DFT results

Stillinger-Weber (force field) run on CdZn3Se2STe in Cmm2, No. 35 finished: unit-cell volume = 789.0 Å³, number of formula units Z = 4
r2SCAN+U run on K3U4O12 in R-3m, No. 166 finished: unit cell volume (hexagonal axes, 57 atoms) = 935.4 Å³
r2SCAN+rVV10 run on Sc3Te4 in Pbam, No. 55 finished: volume of the conventional unit cell = 398.4 Å³, number of atoms in the cell = 14
revPBE run on W3Ti2 in I4/mmm, No. 139 finished: unit cell volume = 166.6 Å³, number of atoms in the cell = 10, volume per atom = 16.66 Å³